{"formula": "monoclinic HfO2", "case": "calcium-zirconium pair (Ca_Hf–Zr_Hf)", "xc": "DFT-HSE06", "spin magnetic moment in the -2 charge state [Bohr magnetons]": 0}
{"formula": "α-GaN", "case": "scandium-nitrogen pair (Sc_Ga–N_i)", "xc": "DFT-HSE06", "spin magnetic moment in the +2 charge state [Bohr magnetons]": 1, "spin magnetic moment in the +1 charge state [Bohr magnetons]": 2, "spin magnetic moment in the 0 charge state [Bohr magnetons]": 1, "spin magnetic moment in the -1 charge state [Bohr magnetons]": 0}
{"formula": "zinc-blende CdTe", "case": "arsenic-arsenic pair (As_Te–As_Te)", "xc": "DFT-HSE06", "spin magnetic moment in the +2 charge state [Bohr magnetons]": 0, "spin magnetic moment in the -2 charge state [Bohr magnetons]": 0}
{"formula": "cuprite (Cu2O)", "case": "magnesium substituting for copper (Mg_Cu)", "xc": "DFT-HSE06", "remark": "the host may rearrange around Mg_Cu(-1)", "spin magnetic moment in the -1 charge state [Bohr magnetons]": 0}
{"formula": "cubic CaF2", "case": "vacancy-hydrogen pair (V_Ca–H_i)", "xc": "DFT-HSE06", "remark": "v_Ca–H_i(-3) may not be converged", "spin magnetic moment in the -3 charge state [Bohr magnetons]": 0}
{"formula": "w-AlN", "case": "yttrium-vacancy pair (Y_Al–V_Al)", "xc": "DFT-HSE06", "remark": "Y_Al–v_Al can rearrange into a lower defect", "spin magnetic moment in the -1 charge state [Bohr magnetons]": 2, "spin magnetic moment in the -2 charge state [Bohr magnetons]": 1, "spin magnetic moment in the -3 charge state [Bohr magnetons]": 0}
{"formula": "cubic AlAs", "case": "silicon-vacancy pair (Si_Al–V_As)", "xc": "DFT-HSE06", "remark": "Si_Al–v_As can rearrange into a lower defect", "spin magnetic moment in the +2 charge state [Bohr magnetons]": 0, "spin magnetic moment in the 0 charge state [Bohr magnetons]": 0, "spin magnetic moment in the -1 charge state [Bohr magnetons]": 1}
{"formula": "hexagonal La2O3", "case": "vacancy-hydrogen pair (V_La–H_i)", "xc": "DFT-HSE06", "remark": "the host may rearrange around v_La–H_i(0)", "spin magnetic moment in the 0 charge state [Bohr magnetons]": 0}
{"formula": "InGaZnO4", "sg": "P2/m", "case": "Mg on Zn's site next to Sn on In's site, an ordered alloy", "xc": "DFT-HSE06", "spin magnetic moment in the +1 charge state [Bohr magnetons]": 0}
{"formula": "rhombohedral LaAlO3", "sg": "R-3c", "case": "N on O's site", "xc": "DFT-HSE06", "spin magnetic moment in the +4 charge state [Bohr magnetons]": 1, "spin magnetic moment in the +3 charge state [Bohr magnetons]": 0, "spin magnetic moment in the 0 charge state [Bohr magnetons]": 1, "spin magnetic moment in the -1 charge state [Bohr magnetons]": 0}
{"formula": "bixbyite Y2O3", "case": "aluminum-nitrogen pair (Al_Y–N_O)", "xc": "DFT-HSE06", "spin magnetic moment in the +4 charge state [Bohr magnetons]": 1, "spin magnetic moment in the +3 charge state [Bohr magnetons]": 0, "spin magnetic moment in the +2 charge state [Bohr magnetons]": 1, "spin magnetic moment in the 0 charge state [Bohr magnetons]": 1, "spin magnetic moment in the -1 charge state [Bohr magnetons]": 0}
{"formula": "α-Al2O3", "sg": "R-3c", "case": "F on O's site next to interstitial O", "xc": "DFT-HSE06", "remark": "the host may rearrange around F_O–O_i(+1)", "spin magnetic moment in the +1 charge state [Bohr magnetons]": 0}
{"formula": "anatase TiO2", "case": "fluorine-nitrogen pair (F_O–N_O)", "xc": "DFT-HSE06", "remark": "F_O–N_O(+6) has rearranged away from the named sites; F_O–N_O(+6) may not be converged", "spin magnetic moment in the +6 charge state [Bohr magnetons]": 0}
{"formula": "m-ZrO2", "case": "silicon-fluorine pair (Si_Zr–F_i)", "xc": "DFT-HSE06", "remark": "Si_Zr–F_i(+1) can rearrange into a lower defect; Si_Zr–F_i can rearrange into a lower defect; the host may rearrange around Si_Zr–F_i(+1)", "spin magnetic moment in the +1 charge state [Bohr magnetons]": 2}
{"formula": "ordered Hf0.5Zr0.5O2", "sg": "Pc, No. 7", "case": "tungsten-vacancy pair (W_Hf–V_Zr), an ordered alloy", "xc": "DFT-HSE06", "remark": "some electrons of W_Hf–v_Zr(-8) may be the host's own; W_Hf–v_Zr(-8) may not be converged; the host may rearrange around W_Hf–v_Zr(-8); a level of W_Hf–v_Zr may be missing", "spin magnetic moment in the -8 charge state [Bohr magnetons]": 0}